Computed values

DFT (PBE) predicts that tetragonal YSiGeNbS$_{8}$ [I$\bar{4}$m2] has a unit cell volume of 535.5 Å³ and a number of atoms in the cell of 24.